When O-site Cl (Cl<sub>O</sub>) in baddeleyite (zirconia) is calculated with PBE0 (remark: the host may rearrange around Cl_O(+3)), the (3+/+) CTL above the VBM is 0.93 eV.
We ran r²SCAN+U on monoclinic Ni<sub>4</sub>CoO<sub>8</sub> (space group C2/m, #12) and found that its plasma frequency ω<sub>p</sub> is 2.36 eV, its Fermi velocity v<sub>F</sub> (rms) is 4.23 ×10⁵ m/s, its product of electrical resistivity ρ and carrier mean free path λ is 38.9 ×10⁻¹⁶ Ω m², its smallest intraband plasma frequency is 2.17 eV, its ω<sub>p</sub>,max is 2.46 eV and its ρλ along the most favorable axis is 36.9 ×10⁻¹⁶ Ω m².
When tetragonal Ti<sub>2</sub>CrZn (space group P4/mmm, #123) is calculated with PBEsol, the bulk elastic modulus is 143 GPa.
When rhombohedral Zr<sub>3</sub>Sb<sub>2</sub> (space group R-3m, #166) is calculated with LDA, the enthalpy of formation is -0.54 eV/atom.
We ran r²SCAN+rVV10 with HSE06 band edges on Nb on Te's site in Tl2TeO3 (space group P21/c) and found that its (+/−) CTL above the VBM is 1.81 eV and its (+/−) CTL below the CBM is 1.29 eV.
When the (110) surface of PtNi2CuAl2 (space group P4mm) (6.2 Å film) is calculated with WC, the electron work function is 4.93 eV.
When tetragonal Na<sub>5</sub>HCl<sub>4</sub> (space group I4/mmm, #139) is calculated with SevenNet-l3i5 (machine-learned potential), the V/N is 22.1 Å³/atom.
We ran r²SCAN+rVV10 on rhombohedral RbTl<sub>2</sub>PuI<sub>6</sub> (space group R3, #146) and found that its V/N is 47.4 Å³/atom.
When rhombohedral Tb<sub>7</sub>RhI<sub>12</sub> (space group R-3, #148) is calculated with r²SCAN+rVV10, the single-crystal elastic constant C15 is -0.8 GPa.
We ran r2SCAN on YIr6Si4 (space group P-6m2) and found that its Re ε<sub>r</sub> at 633 nm wavelength is 9.6 and its imaginary dielectric function ε<sub>2</sub>(633 nm) is 21.
When WRu3Si2 (space group P4/mmm) is calculated with r2SCAN, the DOS at E<sub>F</sub> with SOC is 0.35 per eV per atom and the atomisation energy per atom including spin-orbit effects is 6.33 eV/atom.
When Ga₂TeSeS (space group Cc) is calculated with r²SCAN+rVV10, the bulk elastic modulus is 35 GPa.
When a native Ta interstitial (Ta<sub>i</sub>) in wolframite indium tantalate is calculated with r²SCAN with HSE06 band edges (remark: further charges may be stable), the (+/0) CTL above the VBM is 4.46 eV and the (+/0) CTL below the CBM is 0.84 eV.
When Pnma Ru4Si3(001) on P-6m2 TaN(10-11), fit 3 is calculated with r²SCAN+rVV10, the separation work is 4.82 J/m², the smallest cross-interface atomic separation is 2.02 Å and the work function of Ru<sub>4</sub>Si<sub>3</sub> minus that of TaN is 0.253 eV.
When tetragonal Sc<sub>3</sub>Cu<sub>2</sub>Ga (space group P4/mmm, #123) is calculated with r2SCAN, the Re ε<sub>r</sub> at 633 nm wavelength is -0.56 and the imaginary dielectric function ε<sub>2</sub>(633 nm) is 16.
We ran r2SCAN on orthorhombic SrPdIn<sub>3</sub> (space group Pnma, #62) and found that its V<sub>zz</sub>(Sr) is 3.45 ×10²¹ V/m², its EFG asymmetry parameter η at the Sr site is 0.66, its Sr quadrupolar coupling magnitude is 25.5 MHz, its Sr NQR frequency ν<sub>NQR</sub> (highest line) is 4.09 MHz, its V<sub>zz</sub>(Pd) is 0.81 ×10²¹ V/m² and its EFG asymmetry parameter η at the Pd site is 0.42.